In experiments on YB4 (P4/mbm), the Sommerfeld coefficient is 1.45 mJ/(mol K²) (tetragonal, single crystal, specific heat). According to r2SCAN with the coupling to phonons, YB4 (P4/mbm) has a Sommerfeld coefficient γ in r2SCAN, with any correction for spin-orbit coupling of 1.42 mJ/(mol K²). According to r²SCAN, LaRuAs2 (#139) has an energy above hull of 76 meV/atom, a cohesive energy of 5.00 eV/atom, a states at Fermi level of 0.33 per eV per atom, an unenhanced Sommerfeld coefficient of 3.08 mJ/(mol K²) and a density of 7.51 g/cm³. According to r²SCAN, HfNbNi6 (#187) has an energy above hull of 17 meV/atom, a cohesive energy of 5.46 eV/atom, a states at Fermi level of 0.52 per eV per atom, an unenhanced Sommerfeld coefficient of 9.76 mJ/(mol K²), a density of 10.53 g/cm³ and a formation energy with spin-orbit coupling of -0.377 eV/atom. According to PBEsol, BaCa2C3N6 (#12) has a mean electronic relative permittivity of 3.458, a mean linear thermal expansion coefficient at 300 K of 7.206 10⁻⁶/K, a mean Grüneisen parameter at 300 K of 0.738, a heat capacity at constant pressure at 300 K of 210.2 J/(mol K), an entropy at 298.15 K of 246.6 J/(mol K) and a long-wavelength refractive index (mean over directions) of 1.859. According to a learned potential, harmonic, at constant volume, without any electrons' part, on a structure that the potential relaxed and DFT didn't, MgZnBe4N4 (#10) (element: Zn) has a harmonic heat capacity at 298 K by a learned potential of 146 J/(mol K). At the r2SCAN+rVV10 level, C6H9N3S3 (#176) shows a vibrational entropy (50 K) of 29 J/(mol K), a vibrational entropy (100 K) of 86 J/(mol K), a vibrational entropy (200 K) of 183 J/(mol K), a vibrational entropy (298 K) of 260 J/(mol K), a vibrational entropy (600 K) of 456 J/(mol K) and a vibrational entropy (1000 K) of 649 J/(mol K). According to r²SCAN, PdCrO4 (#65) has a vibrational entropy (50 K) of 2.4 J/(mol K), a vibrational entropy (100 K) of 14.4 J/(mol K), a vibrational entropy (200 K) of 52.2 J/(mol K), a vibrational entropy (298 K) of 89.4 J/(mol K), a vibrational entropy (600 K) of 175.8 J/(mol K) and a vibrational entropy (1000 K) of 247.8 J/(mol K). At the r²SCAN level, Zr3CoNiCuAl3 (#174) shows an energy above hull of 0.0 meV/atom, a cohesive energy of 5.15 eV/atom, a states at Fermi level of 0.26 per eV per atom, an unenhanced Sommerfeld coefficient of 5.40 mJ/(mol K²) and a density of 6.18 g/cm³. According to PET-OMAD-S (machine-learned potential), BeCu2SnS4 (I-42m) has a lowest optical phonon at the zone centre (negative if imaginary) of 84.33 cm⁻¹, a mean linear thermal expansion coefficient at 300 K of 7.859 10⁻⁶/K, a mean Grüneisen parameter at 300 K of 0.940, a heat capacity at constant pressure at 300 K of 175.52 J/(mol K) and an entropy at 298.15 K of 226.08 J/(mol K). According to PBEsol+DMFT, Au2RuBr6 (#148) has an electronic heat capacity coefficient γ of 31.914 mJ/(mol K²). According to PBEsol+DMFT, V2CrB6 (#191) has an electronic heat capacity coefficient γ of 16.353 mJ/(mol K²). At the r²SCAN level, K2Pd(SO4)2 (#2) shows an isochoric heat capacity (50 K) of 62 J/(mol K), an isochoric heat capacity (100 K) of 120 J/(mol K), an isochoric heat capacity (200 K) of 182 J/(mol K), an isochoric heat capacity (298 K) of 222 J/(mol K), an isochoric heat capacity (600 K) of 283 J/(mol K) and an isochoric heat capacity (1000 K) of 307 J/(mol K). At the r²SCAN level, Sc3CuN (#74) shows an energy above hull of 1 meV/atom, a cohesive energy of 5.15 eV/atom, a states at Fermi level of 0.70 per eV per atom, an unenhanced Sommerfeld coefficient of 8.25 mJ/(mol K²) and a density of 4.34 g/cm³. According to r²SCAN, Y4C7 (P21/c) has an energy above hull of 0.0 meV/atom, a cohesive energy of 6.79 eV/atom, a states at Fermi level of 0.005 per eV per atom, an unenhanced Sommerfeld coefficient of 0.13 mJ/(mol K²) and a density of 4.58 g/cm³. At the PBEsol+DMFT level, YRuO3 (Pnma) (+2.4% biaxial strain in the (010) plane, other dimensions held) shows an electronic heat capacity coefficient γ of 58.90 mJ/(mol K²). At the PBEsol+DMFT level, ScZrCo2 (#65) shows an electronic heat capacity coefficient γ of 16.308 mJ/(mol K²). At the r2SCAN+U+rVV10 level, MnTiF6·6H2O (R-3) shows a vibrational entropy (50 K) of 57 J/(mol K), a vibrational entropy (100 K) of 148 J/(mol K), a vibrational entropy (200 K) of 315 J/(mol K), a vibrational entropy (298 K) of 455 J/(mol K), a vibrational entropy (600 K) of 762 J/(mol K) and a vibrational entropy (1000 K) of 1019 J/(mol K). At the r²SCAN level, CaNi2Cu10 (#69) shows an energy above hull of 26 meV/atom, a cohesive energy of 3.90 eV/atom, a states at Fermi level of 0.39 per eV per atom, an unenhanced Sommerfeld coefficient of 11.8 mJ/(mol K²) and a density of 7.96 g/cm³. According to r²SCAN, B2PN (R3m) has an entropy at 298.15 K of 30.892 J/(mol K). At the PBEsol+DMFT level, C15 LaCo2 shows an electronic heat capacity coefficient γ of 19.704 mJ/(mol K²). At the r²SCAN level, VRhAl5 (#123) shows an energy above hull of 73 meV/atom, a cohesive energy of 4.51 eV/atom, a states at Fermi level of 0.38 per eV per atom, an unenhanced Sommerfeld coefficient of 6.37 mJ/(mol K²) and a density of 4.37 g/cm³. According to r2SCAN+rVV10, AlTa2Te4 (#14) has an energy above hull of 0.0 meV/atom, a cohesive energy of 4.82 eV/atom, a states at Fermi level of 0.41 per eV per atom, an unenhanced Sommerfeld coefficient of 6.86 mJ/(mol K²), a density of 8.07 g/cm³ and a formation energy with spin-orbit coupling of -0.463 eV/atom. Experimentally, Y3Al2 (phase not stated) has a density of 4.101 g/cm³ (X-ray density). According to r²SCAN, Y3Al2 (#127) has an energy above hull of 28 meV/atom, a cohesive energy of 4.28 eV/atom, a states at Fermi level of 0.79 per eV per atom, an unenhanced Sommerfeld coefficient of 9.35 mJ/(mol K²) and a density of 3.96 g/cm³. According to r²SCAN, LaPdGaGe2 (I-4m2) has an energy above hull of 55 meV/atom, a cohesive energy of 4.42 eV/atom, a states at Fermi level of 0.22 per eV per atom, an unenhanced Sommerfeld coefficient of 2.60 mJ/(mol K²) and a density of 7.68 g/cm³.